First-principles data

MgZnS2 (Pna21)
functional: HSE
theoretical band gap: 4.0 eV

Cr4AlSiC2 (P-6m2)
functional: r²SCAN
nearest neighbours (Cr–C): 1.97 Å
nearest neighbours (Cr–Si): 2.50 Å
nearest neighbours (Cr–Al): 2.67 Å

Ti2Fe3Sn (P63/mmc)
functional: r²SCAN
remark: metallic, and in good metals electrons carry most of the heat
bulk over shear modulus: 1.93
longitudinal sound speed: 5.44 km/s
transverse sound speed: 3.01 km/s
mean sound speed: 3.36 km/s
Debye temperature: 406 K
minimum lattice thermal conductivity: 1.1 W/(m K)

Ga2Al3As5 (R3m)
functional: HSE
theoretical band gap: 2.0 eV

Sn2CSi5 (Cmm2)
functional: SCAN
energy of formation: 0.4 eV per atom

SiGeO4 (P2221), 2 + 2 superlattice
functional: MS0
hole mass (harmonic mean over directions): 3.113 m_e

AgAu3Hg4Se2S2 (P1)
functional: GGA-PBEsol
hole mass (harmonic mean over directions): 0.225 m_e
energy of mixing from AgAu3Hg4S4 and AgAu3Hg4Se4 in the P-1 structure: 0.918 meV/atom

GaN channel with an amorphous Nb0.7Zr0.3O2.35 dielectric
functional: dielectric-dependent PBE0
remark: a learned potential made the glass
theoretical insulator gap: 5.317 eV

AgCuMgGeTe4 (I-4), (110)-oriented surface
functional: r2SCAN+rVV10
surface energy: 0.6 J/m²

SrNbGe3 (P63/mmc)
functional: r²SCAN
interband ε2 (3 eV): 16
interband ε2 (5 eV): 8.0

ZrRhAu2 (I4/mmm)
functional: r²SCAN
field gradient's asymmetry (Zr): 0.00
field gradient Vzz (Rh): -11.3 ×10²¹ V/m²
field gradient's asymmetry (Rh): 0.00

6H-perovskite Ba3ZnIr2O9
functional: r²SCAN
mean phonon frequency (Ba): 98 cm-1
mean phonon frequency (Zn): 155 cm-1
mean phonon frequency (Ir): 194 cm-1
mean phonon frequency (O): 375 cm-1

PdSeO3 (P21/m), Li interstitial, in equilibrium with the phases into which the crystal would decompose
functional: r2SCAN+rVV10 with HSE06 band edges
formation energy with Fermi level at valence band top (charge +1): -0.10 eV
formation energy with Fermi level at valence band top (charge 0): 1.87 eV

Sr-åkermanite (Sr2MgSi2O7), at 300 K
functional: r²SCAN
frequency below which heat is carried (50%): 54 cm-1
frequency below which heat is carried (90%): 333 cm-1

Mg3CoCl8 (R-3m)
functional: r2SCAN+U+rVV10
quadrupole coupling size (Co): 87.9 MHz
highest NQR line (Co): 18.8 MHz

Fe2NiIr5 (I4/mmm)
functional: r²SCAN
sizes of spin moments (with spin-orbit coupling, Fe): 3.20 μB

TlH4Cl (C2/m)
functional: r2SCAN shifted to the HSE06 gap + SOC
onset of direct absorption at 1 per μm: 3.39 eV
theoretical onset above band gap: 0.01 eV
onset of direct absorption at 10 per μm: 3.63 eV
direct absorption at 589 nm: 0.00 per μm
efficiency of an ideal solar cell 0.5 μm thick by direct absorption: 1.7 %

cubic LaZn (110) on a fluorite CaF2 (110) substrate
functional: r2SCAN+rVV10 with HSE06 band edges
remark: this method failed a lab check: a barrier's change between two metals on one substrate
electron barrier: 1.47 eV
hole barrier: 8.02 eV

1T-TaS2 (P-3m1)
functional: rMS-RPBEl
density of states within about 0.2 eV of the Fermi level: 0.503 states/eV per atom
mean Fermi velocity: 5.288 10⁵ m/s

V5Ru2Rh (I4/mmm)
functional: r²SCAN
interband ε2 (3 eV): 28
interband ε2 (5 eV): 12

Ba2LaTaO6 (P21/c), F incorporated on the O sublattice, site 4e at 0.2 0.0 0.27, in the growth that favours it most
functional: r2SCAN with HSE06 band edges
remark: further charges may be stable
formation energy with Fermi level at valence band top (charge +1): -3.40 eV
formation energy with Fermi level at valence band top (charge 0): 1.43 eV

C8H4F6N4Zn (P64)
functional: r2SCAN+rVV10
energy above hull: 264 meV/atom
cohesive energy: 4.91 eV/atom
density: 2.11 g/cm³

CsKGeSe2S (C2/m)
functional: r2SCAN + SOC
r2SCAN gap with the coupling: 1.87 eV

ZnTe, N incorporated on the Te sublattice neighboring P incorporated on the Te sublattice
functional: HSE
remark: the host may rearrange around N_Te–P_Te(+2); another spin is within 0.1 eV
net spin moment (charge +2): 2 μB

Sc2AsS (R-3m)
functional: rMS-RPBEl
remark: doubtful: it includes the strain energy of another functional's geometry
energy of formation: -1.6 eV per atom

Ba3Mn3N5 (P-1)
functional: r²SCAN
shear modulus: 35.2 GPa
Young's modulus: 91.4 GPa
Poisson ratio: 0.30
density: 5.72 g/cm³
hydrostatic bulk modulus: 72.8 GPa
universal anisotropy index: 0.52

C13H13F3N2O2 (P-1)
functional: r2SCAN+rVV10
energy above hull: 278 meV/atom
cohesive energy: 4.88 eV/atom
density: 1.57 g/cm³

KZn2Ge2 (I4/mmm)
functional: r²SCAN
plasma frequency: 4.61 eV
rms Fermi velocity: 8.38 ×10⁵ m/s
resistivity times mean free path: 19.9 ×10⁻¹⁶ Ω m²
lowest plasma frequency: 4.06 eV
highest plasma frequency: 4.86 eV
resistivity times mean free path along best axis: 17.9 ×10⁻¹⁶ Ω m²

AgHgSF (Pmma)
functional: r²SCAN
density: 7.37 g/cm³
energy above competing phases: 9 meV/atom
cohesive energy: 2.54 eV/atom

ScMgIr2 (P4/mmm)
functional: r²SCAN
energy of formation: -0.8 eV per atom

W3O8 (P2/c)
functional: HSE
sizes of the largest moments within atomic spheres (W): 0.83 μB

Pt3AuZn2 (P4/mmm)
functional: HISS
density of states within about 0.4 eV of the Fermi level: 0.225 states/eV per atom